Simulation summary

Calculations on Ta2V3Sn (P6_3/mmc, #194) with r2SCAN meta-GGA yield a net spin moment of 0.00 μB/atom. Calculations on Mg2CdZn3O6 (P3m1) (+1.6% biaxial strain in the (10-10) plane) with DD-r2SCANH yield a theoretical Eg of 3.78 eV. With r2SCAN meta-GGA, we obtain for CaCu2O3 (Pmmn, #59) a calcium electric field gradient (Vzz) of -2.01 ×10²¹ V/m², a calcium electric field gradient (EFG) asymmetry parameter of 1, a magnitude of the Ca quadrupole coupling constant of 1.98 MHz, a maximum calcium nuclear quadrupole resonance (NQR) frequency of 0.380 MHz, a copper electric field gradient (Vzz) of 4.50 ×10²¹ V/m² and a copper electric field gradient (EFG) asymmetry parameter of 0.41. With r2SCAN meta-GGA, we obtain for CdZn4Se4S (Imm2, #44) (calculated at 300 K) a frequency below which phonons contribute 50% of κL in 100 nm grains of 53 cm^-1 and a frequency below which phonons contribute 90% of κL in 100 nm grains of 116 cm^-1. With r2SCAN shifted to the HSE06 gap, we obtain for RhPuF6 (R-3, #148) a theoretical absorption onset relative to the band gap of 0.01 eV, a threshold energy for direct absorption of 10 per micrometer of 2.60 eV, an α_dir(589 nm) of 0.00 per μm and an ideal PCE at 0.5 μm absorber thickness (direct transitions only) of 11.6 %. With r2SCAN meta-GGA, we obtain for CsPaMoO6 (Imma, #74) a hole effective mass along b of 2.0 m0, a hole mass along the a-axis of 4.1 m0 and an effective hole mass along the crystallographic c axis of 4.7 m0. With r2SCAN meta-GGA, we obtain for Ca5Ag12Zn2 (C2/m, #12) an average partial charge on calcium by Bader partitioning of 1.37 e, an average partial charge on silver by Bader partitioning of -0.60 e and an average partial charge on zinc by Bader partitioning of 0.14 e. With r2SCAN+rVV10, we obtain for LiSrPuBr6 (P-31c, #163) an abs(m_spin) on Pu (SOC) of 4.64 μ_B and a net spin magnetic moment including spin–orbit interaction of 4.86 μB per formula unit.